{"formula": "Co3Fe2Mn", "sg": "P-3m1, #164", "xc": "r²SCAN", "imaginary part of the interband dielectric function averaged over 800–2500 nm": 30.2, "average C_abs/V of a small sphere in water (λ = 700–1350 nm) [μm² per μm³]": 4.6, "average C_abs/V of a small sphere in water (λ = 400–700 nm) [μm² per μm³]": 11.8}